First-principles data

Q: What does r²SCAN shifted to the HSE06 gap give for trigonal EuIr₂P₂ (space group P3₂21, #154)?
A: The calculated onset–gap separation (E_onset − E_gap) is 0.01 eV, the direct optical absorption onset E_onset at 10 μm⁻¹ is 0.78 eV, the direct contribution to the absorption coefficient at 589 nm is 54 per μm and the ideal solar cell efficiency for a 0.5 μm thick absorber with direct absorption only is 23.4 %.

Q: What does r²SCAN with HSE06 band edges give for Ba3Cd on amorphous ZrO2 (remark: a learned potential made the glass; doubtful)?
A: The hole barrier height is 4.375 eV.

Q: What does r²SCAN give for orthorhombic Sr₂Pb (space group Pnma, #62)?
A: The static dielectric constant ε0 is 25.

Q: What does r²SCAN give for Sr2MgIn4Ga3 (space group P-4m2)?
A: The shear modulus is 22.6 GPa, the Young's modulus of elasticity is 58.2 GPa, the Poisson's ratio is 0.29, the crystal density is 5.67 g/cm^3, the B is 45.5 GPa and the universal anisotropy index (5G_V/GR + KV/KR − 6) is 0.50.

Task: estimate the r²SCAN+U result for monoclinic SrCoTaO₅ (space group C2/c, #15).
Answer: magnetization M 0.0 Bohr magnetons per atom

Task: estimate the r²SCAN + SOC result for orthorhombic VOBr₂ (space group Immm, #71).
Answer: net spin magnetization 0.14 T

Q: What does r²SCAN give for cubic KAgGeCl₆ (space group F4̄3m, #216)?
A: The formation energy per atom is -1.1 eV/atom.

Task: estimate the r²SCAN result for tetragonal BeZnSi₂As₄ (space group I4̄, #82).
Answer: C16 0.6 GPa

Q: What does r²SCAN give for YbZnSn (space group P63mc) (remark: metallic, and in good metals electrons carry most of the heat)?
A: The K/μ is 1.38, the longitudinal acoustic velocity is 3.65 km s⁻¹, the transverse elastic wave velocity vt is 2.22 km s⁻¹, the mean sound speed is 2.45 km s⁻¹, the Debye temperature θD is 258 K and the κL,min is 0.56 W/mK.

Q: What does MACE-MPA-0 (machine-learned potential) give for tetragonal Zr₈Ga₂BC (space group P422, #89)?
A: The volume is 18 Å^3/atom.

Q: What does HSE06 give for V on Al's site in theta-Al2O3 (space group C2/m) (site 4i at 0.34 0 0.18)?
A: The free-to-bound emission linewidth at 300 K (electron capture in charge state +1) is 0.81 eV.

Task: estimate the a calculation of effective masses (r²SCAN on HSE06's structure, without spin-orbit coupling) result for cubic Zn₃BeTe₄ (space group P4̄3m, #215).
Answer: electron density-of-states effective mass 0.60 m_e, hole density-of-states effective mass 1.80 m_e, direction-averaged hole mass 0.54 m_e, minimum interband spacing to the next-higher band over near-edge electron states 0.00 eV, electron effective mass in the lightest direction 0.25 m_e and heaviest principal electron mass 0.25 m_e

Q: What does HSE06 give for ZrV2S (space group Cmcm) (on the lattice of ZrTi2S)?
A: The elastic Debye temperature θD is 488.5 K.

Q: What does r²SCAN, against HSE06's band edges give for Au in an interstitial position in rhombohedral NiSi₆₄ (space group R3̄m, #166)?
A: The donor level below the CBM is 0.10 eV, the acceptor ionization energy ΔEA from the valence band edge is 0.80 eV and the deepest defect energy level (above the VBM or below the CBM, whichever is closer) is 0.10 eV.

Q: What does r²SCAN give for cubic V₃Ni₂₀B₆ (space group Fm3̄m, #225)?
A: The EFG Vzz (B) is 0.29 ×10²¹ V/m², the EFG asymmetry (B) is 0.00, the absolute value of the nuclear quadrupole coupling constant of boron is 0.281 MHz and the highest zero-field quadrupole resonance frequency of the B nuclei is 0.141 MHz.

Q: What does r²SCAN+rVV10 give for triclinic C₂₀H₁₆Cu₂N₄O₂₁V₈ (space group P1̄, #2)?
A: The ΔE_hull is 176 meV/atom, the E_coh is 5.51 eV/atom and the crystal density is 2.46 g/cm^3.